Ba₂NiIrSi₂ in P4̄m2, tetragonal by r2SCAN+rVV10 → Ba 5d PDOS at E_F (states/eV/Ba atom) 0.46, Ni 3d PDOS at E_F (states/eV/Ni atom) 0.51, Ir 5d PDOS at E_F (states/eV/Ir atom) 0.40, Si 3p PDOS at E_F (states/eV/Si atom) 0.24
Ca₅CrN₅ in C2/m, monoclinic by DFT (r2SCAN) → b-axis hole mass m_h,b 1.3 m_e, m_h* (2° from a) 1.6 m_e, hole eff. mass (2° from ab-plane normal) 2.9 m_e
YZrGe2 in P21/m by DFT (r2SCAN) → bulk modulus B_0 103 GPa
Ba₂TiOF₆ in Cc, monoclinic by DFT (r2SCAN) → Pugh's ductility index (B/G) 2.10, P-wave velocity V_P 4.57 km/s, v_t 2.47 km/s, Debye velocity 2.75 km/s, Θ_D 330 K, κ_min 0.86 W/(m·K)
Y(SH)₂Cl in P2₁/m, monoclinic by r2SCAN+rVV10 → m*_DOS,h 1.9 m_e, effective density of states in the valence band at 300 K 6.7e+19 per cm³, ΔE(VB1–VB2) 0.35 eV
W2Mo in Cmcm by DFT (r2SCAN) → bulk modulus B_0 304 GPa
t-BaSnF₄, holes in the valence band by HSE06 with spin–orbit coupling → absolute Seebeck coefficient S(T = 300 K) at doping level N = 1e+18 cm⁻³ 732 μV/K, absolute Seebeck coefficient S(T = 300 K) at doping level N = 1e+19 cm⁻³ 533 μV/K, absolute Seebeck coefficient S(T = 300 K) at doping level N = 1e+20 cm⁻³ 335 μV/K, absolute Seebeck coefficient S(T = 300 K) at doping level N = 1e+21 cm⁻³ 144 μV/K
Pd₆S in R3̄m, rhombohedral by PET-OMat-S (machine-learned potential) (remark: without LO-TO splitting) → top zone-centre optical mode 228 1/cm
Magnéli phase V₇O₁₃ by r2SCAN+U (remark: has imaginary modes) → min. phonon freq. (imag. as negative) -240 1/cm
InAl7N8 in Cm, Sn on In's site, in equilibrium with the phases into which the crystal would decompose by r2SCAN with HSE06 band edges (remark: further charges may be stable) → formation energy in the +1 charge state with the Fermi level at the valence band maximum -2.21 eV, formation energy in the -1 charge state with the Fermi level at the valence band maximum 6.76 eV
NbVTe₄ in P3̄m1, trigonal, 2:2 superlattice by rev-vdW-DF2 → electronic density of states near the Fermi level (within about 0.4 eV) 0.759 states/eV per atom, electron spin polarization in an energy window around E_F 15.11 %, maximum atom-resolved spin moment 0.823 μ_B
SrCa₂LaAg₄ in R3̄m, rhombohedral by DFT (r2SCAN) → mean net atomic charge of Sr from Bader analysis 1.29 e, mean net atomic charge of Ca from Bader analysis 1.33 e, mean net atomic charge of La from Bader analysis 1.32 e, mean net atomic charge of Ag from Bader analysis -1.32 e